formula & symmetry & functional & formation energy [eV/atom] \\
\hline
V3ZrS8 & R-3m & r2SCAN+D3(BJ) & -1.2 \\
Rb5N2I4 & #10 & r2SCAN+rVV10 & -1.3 \\
SrPdIn4 & #63 & r2SCAN meta-GGA & -0.6 \\
Ag9ZnIn2 & P4/mmm & r2SCAN meta-GGA & 0.0 \\
Rb2AlBS4 & #70 & r2SCAN+rVV10 & -1.2 \\
TaAs (tantalum arsenide) & #194 & r2SCAN meta-GGA & -0.5 \\
Al2(B3O7)(OH) & #62 & r2SCAN meta-GGA & -2.7 \\
MgLa2TiO6 & #148 & DFT-LDA & -3.6 \\